Computed values

(001)-oriented ordered Y3GeTe1.5S0.5 surface (No. 12), top layer S, then Y by r2SCAN+rVV10 -> work function φ 3.8 eV
(103)-oriented LaScIr surface (No. 129) by r2SCAN+rVV10 -> work function φ 3.0 eV
(100)-oriented Sr2TeH2 surface (No. 139), 10.3-Å-thick slab by PBEsol (remark: doubtful) -> work function φ 3.0 eV
(110)-oriented CuSbSe surface (No. 31) by r2SCAN+rVV10 -> work function φ 4.7 eV